DFT results

r²SCAN+rVV10 with HSE06 band edges predicts that a N_Te center in ZrGeTe4 [Cmc21] (Wyck. 4a, frac. coords. 0 0.22 0.42) has a (0/−) thermodynamic transition level above the valence band edge of 0.02 eV and a (0/−) thermodynamic transition level below the conduction band edge of 0.72 eV.

r²SCAN with HSE06 band edges gives a V_K center in KH4F5 [I41/a] (remark: further charges may be stable) a (0/−) thermodynamic transition level above the valence band edge of 3.94 eV and a (0/−) thermodynamic transition level below the conduction band edge of 6.00 eV.

DD-RSH-CAM gives a Li_Zn center in wurtzite-derived zinc silicon nitride (remark: further charges may be stable) a (0/−) thermodynamic transition level above the valence band edge of 1.20 eV and a (0/−) thermodynamic transition level below the conduction band edge of 4.30 eV.

DD-RSH-CAM predicts that a V_N center in Sr2(CN2)Cl2 [C2/m] has a (2−/3−) thermodynamic transition level above the valence band edge of 6.94 eV and a (2−/3−) thermodynamic transition level below the conduction band edge of 0.18 eV.